Computed values

crystal	space group	theory	density of states within about 0.2 eV of the Fermi energy [states/eV per atom]
TiMoS4	R3m	rev-vdW-DF2	0.310